Calculated properties

| crystal | space group | method | result |
|---|---|---|---|
| hexagonal GaTi2 | P6_3/mmc | DFT-r2SCAN | unit cell volume (6 atoms) 96.72 Å³ |
| tetragonal CoFeNi | I4mm | PET-OMat-S (machine-learned potential) | unit cell volume 66.72 Å³; number of atoms in the cell 6 |
| hexagonal In4LaYb | P-6m2 | DFT-PBE | unit cell volume 166.2 Å³; number of formula units Z 1 |
| CsCl-type InRh | - | DFT-r2SCAN | unit cell volume (Z = 1) 33.05 Å³; volume per atom 16.52 Å³ |
| MgTi4N5 | Immm | DFT-HSE06 | unit cell volume 187.4 Å³; number of atoms in the cell 20; volume per atom 9.370 Å³ |
| CdRhNiPb | F-43m | MACE-MPA-0 (machine-learned potential) | unit cell volume (Z = 4) 275.7 Å³; volume per atom 17.23 Å³ |
| Al5GaNP3As2 | Pm | DFT-r2SCAN | unit cell volume (12 atoms) 230.8 Å³ |
| Ag2ZnSnS4 | I-4 | r²SCAN+D3(BJ)-ATM | unit cell volume 362.9 Å³; number of atoms in the cell 16 |
| orthorhombic Ba2GdInSe5 | Cmc2_1 | DFT (LDA) | unit cell volume 1008 Å³; number of atoms in the cell 36 |
| beta-iron monoboride | - | DFT-PBEsol | unit cell volume 61.76 Å³; number of atoms in the cell 8 |
| rock-salt HfC | Fm-3m | DFT-PBEsol | unit cell volume 98.39 Å³; number of atoms in the cell 8; volume per atom 12.30 Å³ |
| tetragonal BiKMg | P4/nmm | DFT-r2SCAN | unit cell volume (6 atoms) 201.4 Å³; volume per atom 33.57 Å³ |
| LuInSe2 | R3m | PET-OMAD-S (machine-learned potential) | unit cell volume (hexagonal axes) 313.5 Å³; number of formula units Z 3; volume per atom 26.13 Å³ |
| rhombohedral Cd5S4Se | R3m | Stillinger-Weber (force field) | unit cell volume (hexagonal axes) 761.6 Å³; number of formula units Z 3 |
| CGaMo2 MAX phase | - | DFT-PBEsol | unit cell volume 104.3 Å³; number of atoms in the cell 8 |
| orthorhombic O8SiTiZr2 | Pmm2 | MACE-MPA-0 (machine-learned potential) | unit cell volume (12 atoms) 130.0 Å³ |